DFT results

According to r²SCAN, Eu(TeO₃)Br in Pnma has a calculated minimum direct band gap of 0.37 eV and a calculated fundamental gap including spin–orbit effects of 0.37 eV.